Simulation summary

- MAB phase Mn2AlB2 (space group Cmmm): r2SCAN, quasi-harmonic to first order, at constant pressure, with the electrons' part, if any constant-pressure heat capacity Cp at 300 K computed with the r2SCAN functional 95.5 J/(mol K)
- Rh3Zn2Sb (space group P-3m1): PBEsol+DMFT electronic specific heat coefficient 7.710 mJ/(mol K²)
- MnFe4Al3 (space group P4/mmm): PBEsol+DMFT electronic specific heat coefficient 68.560 mJ/(mol K²)
- Hf3Co2Zn3 (space group P-62m), (10-10) surface, 5.8 Å film: PBEsol+DMFT electronic specific heat coefficient 22.288 mJ/(mol K²)
- U₂YRb₃S₆ (space group C2/m, #12): r2SCAN+rVV10 E_hull 3 meV/atom, cohesion energy 5.00 eV per atom, total DOS at the Fermi energy 0.10 per eV per atom, bare electronic specific heat coefficient γ 2.9 mJ/(mol K²), density 5.00 g/cm³, heat of formation with spin-orbit effects included -1.876 eV per atom
- Ta₂ZrGe₃ (space group P2₁/c, #14): PET-MAD, harmonic, on a structure that the potential relaxed and DFT didn't first phononic band gap edge ratio from a machine-learned interatomic potential (upper/lower, 1 when there is no gap) 1.04, zero-point energy from a machine-learned potential 29.9 meV/atom, vibrational entropy at 298 K from a machine-learning potential 204.0 J/(mol K)
- SnAu₃Mg₂ (space group P4/mmm, #123): r2SCAN E_hull 81 meV/atom, cohesion energy 3.22 eV per atom, total DOS at the Fermi energy 0.24 per eV per atom, bare electronic specific heat coefficient γ 3.36 mJ/(mol K²), density 11.14 g/cm³, heat of formation with spin-orbit effects included -0.397 eV per atom
- Ni₄CdCs₅F₁₅ (space group P6₃/mmc, #194): r2SCAN+U CV at 50 K 168 J/(mol K), CV at 100 K 335 J/(mol K), CV at 200 K 500 J/(mol K), CV at 298 K 560 J/(mol K), CV at 600 K 605 J/(mol K), CV at 1000 K 618 J/(mol K)